DFT results

According to r²SCAN+U, monoclinic MgFeF5 [P2_1/c] (calculated at 300 K) has a phonon thermal conductivity (κ_ph) of 2.3 W/mK, a lattice thermal conductivity κ_pure of isotopically pure material of 2.3 W/mK, a lattice thermal conductivity at a crystallite size of 100 nm of 2.1 W/mK, a phonon thermal diffusivity of 0.83 mm²/s, a C_V per unit volume of 2.81 MJ/(m³ K) and a mode-heat-capacity-weighted average anharmonic linewidth as a percentage of frequency of 4.6.